DFT results

crystal & symmetry & theory & result \\
\hline
orthorhombic ordered In0.5Al0.5N & Pmn2_1, orthorhombic & MACE-MPA-0 (machine-learned potential) & cell volume (8 atoms) 104.2 Å³ \\
La12Y3Sc & P4/mmm & DFT-r2SCAN & unit cell volume 590.4 Å³; number of atoms in the cell 16 \\
hexagonal ordered GaTe0.5Se0.5 & P-6m2, hexagonal & r²SCAN+D3(BJ) & unit cell volume 439.2 Å³; number of atoms in the cell 16 \\
rhombohedral BiCd2Cl & R3m, rhombohedral & PBE+D3(BJ) & unit cell volume (hexagonal axes) 410.9 Å³; number of formula units Z 3 \\
KLuTiO4 & P21/m & DFT-HSE06 & volume of the conventional unit cell (14 atoms) 186.6 Å³ \\
chalcopyrite CdGeAs2 & I-42d, tetragonal & SCAN & unit cell volume (Z = 4) 402.9 Å³ \\
monoclinic Te2Se & C2, monoclinic & DFT-PBEsol & unit cell volume 172.0 Å³; number of atoms in the cell 6; volume per atom 28.67 Å³ \\
Sr2LaGaS5 & Pnma & DFT-r2SCAN & cell volume (Z = 4) 891.4 Å³ \\
triclinic C2H6PONSCl2 & P-1, triclinic & r²SCAN+rVV10 & conventional cell volume (Z = 2) 357.6 Å³; volume per atom 12.77 Å³ \\
L12-ordered Ni3Co & - & DFT-PBEsol & unit cell volume (4 atoms) 41.55 Å³ \\
monoclinic BaSi2O5 & C2/m, monoclinic & SevenNet-0+D3(BJ) (machine-learned potential) & volume of the unit cell (48 atoms) 542.2 Å³ \\
tetragonal AgY3Mg2 & P4/mmm, tetragonal & DFT-HSE06 & unit cell volume (Z = 1) 159.0 Å³ \\
orthorhombic WCa2SrN4 & Pbca, orthorhombic & DFT-r2SCAN & volume of the unit cell 1067 Å³; number of formula units Z 8; volume per atom 16.67 Å³ \\
monoclinic Fe2BaP2Cl2 & C2/m, monoclinic & DFT-PBEsol & unit cell volume (14 atoms) 279.6 Å³ \\
hedenbergite (FeCaSi2O6) & - & vdW-DF-cx & unit cell volume (40 atoms) 442.4 Å³ \\
alpha-LaB3O6 & - & DFT-r2SCAN & unit cell volume (Z = 4) 422.4 Å³ \\
orthorhombic TiHfMgO5 & Amm2, orthorhombic & DFT-PBEsol & conventional cell volume (Z = 4) 390.8 Å³; volume per atom 12.21 Å³ \\
orthorhombic ordered Cs0.5K1.5S & Ibam, orthorhombic & DFT-PBEsol & cell volume 845.2 Å³; number of atoms in the cell 24 \\
rhombohedral Bi3SbTe6 & R3m, rhombohedral & GFN1-xTB (tight binding) & unit cell volume (hexagonal axes, Z = 3) 905.5 Å³ \\
tetragonal AlHg2CuS4 & I-42m, tetragonal & TM & cell volume 346.8 Å³; number of atoms in the cell 16 \\
tetragonal Ru3Ta2Zr & P4/mmm, tetragonal & PET-MAD-S 1.6 (machine-learned potential) & unit cell volume (Z = 1) 98.98 Å³ \\
InFeIr2 & Fm-3m & DFT-r2SCAN & cell volume V 244.3 Å³; number of atoms in the cell 16; volume per atom 15.27 Å³ \\
rhombohedral V2PbSr2O8 & R3m, rhombohedral & DFT-r2SCAN & volume of the conventional unit cell (hexagonal axes) 554.6 Å³; number of atoms in the cell 39 \\
tetragonal VMoTiO6 & P4_2nm, tetragonal & DFT-PBEsol & cell volume V 184.4 Å³; number of formula units Z 2 \\
monoclinic ZrS3 & P2_1/m, monoclinic & r²SCAN+rVV10 & unit-cell volume 167.4 Å³; number of formula units Z 2; volume per atom 20.92 Å³ \\
chalcopyrite CdSnP2 & I-42d & DFT-r2SCAN & volume of the unit cell 408.3 Å³; number of formula units Z 4; volume per atom 25.52 Å³ \\
hexagonal LaB4C4 & P-6m2, hexagonal & DFT-HSE06 & unit-cell volume (9 atoms) 116.4 Å³ \\
orthorhombic Zr8Se3S & Imm2, orthorhombic & PET-OMAD-S (machine-learned potential) & unit cell volume 498.3 Å³; number of formula units Z 2 \\
tetragonal S & I4/mmm, tetragonal & r²SCAN+D3(BJ) & unit cell volume (4 atoms) 88.22 Å³ \\
tetragonal Ta2RuO6 & P4_2/mnm, tetragonal & DFT-r2SCAN & volume of the unit cell 207.2 Å³; number of formula units Z 2 \\
CoSnO4 & Pbcn & r²SCAN+U & volume of the unit cell 515.0 Å³; number of atoms in the cell 48 \\
TlSmSe2 & R-3m & DFT-r2SCAN & unit cell volume (hexagonal axes) 362.8 Å³; number of atoms in the cell 12 \\